RPA on RPBE's orbitals, for r2SCAN's lowest face predicts that Cs2O2 (space group Immm) has a surface energy by the RPA of 0.17 J/m². r2SCAN shifted to the HSE06 gap predicts that Rb2SrV4O12 (space group P4/nbm) has a refractive index at long wavelengths of 1.84, an electronic permittivity of 3.38, a refractive index at 589 nm of 1.89, a birefringence at long wavelengths of 0.100, a birefringence at 589 nm of 0.102 and a Abbe number of 24.